First-principles data

r2SCAN with spin–orbit coupling predicts that electrons in La3SiN4F (Pnma) has a thermoelectric power at 900 K and a carrier density of 1e+18 cm⁻³ of -704 μV/K, a thermoelectric power at 900 K and a carrier density of 1e+19 cm⁻³ of -506 μV/K, a thermoelectric power at 900 K and a carrier density of 1e+20 cm⁻³ of -310 μV/K and a thermoelectric power at 900 K and a carrier density of 1e+21 cm⁻³ of -134 μV/K.
HSE06 with spin–orbit coupling predicts that electrons in AgIn2SbTe2 (Cmc21) has a thermoelectric power at 900 K and a carrier density of 1e+18 cm⁻³ of -183 μV/K, a thermoelectric power at 900 K and a carrier density of 1e+19 cm⁻³ of -170 μV/K and a thermoelectric power at 900 K and a carrier density of 1e+20 cm⁻³ of -138 μV/K.